Compound, Symmetry, Functional, Theoretical Kane energy EP of the lowest direct interband transition [eV], Theoretical energy of the absorption threshold above the fundamental gap [eV]
β-InSe, P63/mmc, r²SCAN+rVV10, 3.17, 0.20